{"formula": "MnP-type NiSi", "xc": "PBEsol", "unit cell volume (Z = 4) [Å³]": 95.03, "volume per atom [Å³]": 11.88}
{"formula": "rhombohedral BaP₂HfO₆", "sg": "R-3, #148", "xc": "LC-ωPBE", "unit cell volume (hexagonal axes, 30 atoms) [Å³]": 444.3}
{"formula": "trigonal MgLuPt₂Al₂", "sg": "P-3m1, #164", "xc": "LDA", "unit cell volume [Å³]": 101.1, "number of formula units Z": 1}
{"formula": "hexagonal Ti₂Si", "sg": "P-62m, #189", "xc": "r2SCAN", "unit cell volume (Z = 3) [Å³]": 141.3}
{"formula": "rhombohedral CdRhF₆", "sg": "R-3, #148", "xc": "vdW-DF-C09", "unit cell volume (hexagonal axes, Z = 3) [Å³]": 302.0, "volume per atom [Å³]": 12.58}
{"formula": "monoclinic Mg₃HgO₄", "sg": "C2/m, #12", "xc": "PET-MAD-S 1.6 (machine-learned potential)", "unit cell volume [Å³]": 171.5, "number of formula units Z": 2}
{"formula": "monoclinic Y₂ZnSi₂", "sg": "C2/m, #12", "xc": "r2SCAN", "unit cell volume [Å³]": 409.2, "number of formula units Z": 4}
{"formula": "Ba2FeTiO6", "sg": "Pmmm", "xc": "r²SCAN+U", "unit cell volume (Z = 2) [Å³]": 253.2, "volume per atom [Å³]": 12.66}
{"formula": "rhombohedral Cs₂KCu₃As₂", "sg": "R-3m, #166", "xc": "r2SCAN", "unit cell volume (hexagonal axes, Z = 3) [Å³]": 708.0}
{"formula": "Ga7AlP8", "sg": "P3m1", "xc": "revPBE", "unit cell volume [Å³]": 345.9, "number of atoms in the cell": 16, "volume per atom [Å³]": 21.62}
{"formula": "cubic RbWO₃", "sg": "Pm-3m, #221", "xc": "r2SCAN", "unit cell volume (5 atoms) [Å³]": 62.45}
{"formula": "rhombohedral LaScBiAlO₆", "sg": "R3, #146", "xc": "PET-OMAD-S (machine-learned potential)", "unit cell volume (hexagonal axes) [Å³]": 389.8, "number of atoms in the cell": 30, "volume per atom [Å³]": 12.99}
{"formula": "monoclinic Zn₂SiO₄", "sg": "P2₁/c, #14", "xc": "r2SCAN", "unit cell volume (28 atoms) [Å³]": 297.6}
{"formula": "rock-salt LiCl", "xc": "PBEsol", "unit cell volume (8 atoms) [Å³]": 130.5, "volume per atom [Å³]": 16.32}
{"formula": "rhombohedral Pb₄SnSe₅", "sg": "R-3m, #166", "xc": "MACE-MPA-0 (machine-learned potential)", "unit cell volume (hexagonal axes, Z = 3) [Å³]": 890.5}
{"formula": "Gd2La2O3N", "sg": "Pm", "xc": "SevenNet-l3i5 (machine-learned potential)", "unit cell volume (8 atoms) [Å³]": 129.2}
{"formula": "orthorhombic HfZrTi₆Ge₄", "sg": "Amm2, #38", "xc": "r2SCAN", "unit cell volume [Å³]": 409.9, "number of formula units Z": 2, "volume per atom [Å³]": 17.08}
{"formula": "tetragonal Pb₃Sn₂S₃Se₂", "sg": "I4mm, #107", "xc": "PBEsol", "unit cell volume [Å³]": 519.6, "number of formula units Z": 2, "volume per atom [Å³]": 25.98}
{"formula": "trigonal Sn₄C₃Ge", "sg": "P3m1, #156", "xc": "rev-vdW-DF2", "unit cell volume [Å³]": 152.0, "number of atoms in the cell": 8}
{"formula": "tetragonal Cu₁₀Hg₂Sb₄S₁₃", "sg": "I-42m, #121", "xc": "PBEsol", "unit cell volume (58 atoms) [Å³]": 1127}
{"formula": "tetragonal TlTi₈Sn₇F₄₈", "sg": "P4/mmm, #123", "xc": "r2SCAN", "unit cell volume [Å³]": 2482, "number of formula units Z": 2}
{"formula": "α-Ga₂O₃", "xc": "r2SCAN", "unit cell volume (hexagonal axes, 30 atoms) [Å³]": 289.2}
{"formula": "delafossite CuAlO₂", "sg": "R-3m, #166", "xc": "SevenNet-0 (machine-learned potential)", "unit cell volume (hexagonal axes) [Å³]": 122.7, "number of formula units Z": 3}
{"formula": "trigonal ordered Al₀.₅Ga₀.₅P₀.₇₅As₀.₂₅", "sg": "P3m1, #156", "xc": "r2SCAN", "unit cell volume (8 atoms) [Å³]": 167.6, "volume per atom [Å³]": 20.96}
{"formula": "Ca2ZnO3", "sg": "Pnma", "xc": "HSE06", "unit cell volume [Å³]": 302.6, "number of formula units Z": 4}
{"formula": "orthorhombic LaMg₅Zn₂", "sg": "Immm, #71", "xc": "r2SCAN", "unit cell volume [Å³]": 365.1, "number of atoms in the cell": 16, "volume per atom [Å³]": 22.82}
{"formula": "tetragonal Pd₅AgZn₄", "sg": "P4/mmm, #123", "xc": "PBEsol", "unit cell volume [Å³]": 140.6, "number of formula units Z": 1, "volume per atom [Å³]": 14.06}
{"formula": "6H-RbMgF₃", "xc": "PET-OMat-S (machine-learned potential)", "unit cell volume (30 atoms) [Å³]": 440.2}
{"formula": "rock-salt GaN", "sg": "Fm-3m, #225", "xc": "PET-OMat-S+D3(BJ) (machine-learned potential)", "unit cell volume (Z = 4) [Å³]": 76.29}
{"formula": "orthorhombic Sc₂Ni₂Zn", "sg": "Immm, #71", "xc": "SevenNet-l3i5 (machine-learned potential)", "unit cell volume (Z = 2) [Å³]": 160.9, "volume per atom [Å³]": 16.09}
{"formula": "monoclinic Ca₂ScO₃", "sg": "C2/m, #12", "xc": "r2SCAN", "unit cell volume (Z = 4) [Å³]": 302.6}
{"formula": "monoclinic Ca₂Au₂Ag₂SiGe₃", "sg": "C2, #5", "xc": "PET-MAD-S 1.6 (machine-learned potential)", "unit cell volume [Å³]": 398.7, "number of formula units Z": 2, "volume per atom [Å³]": 19.93}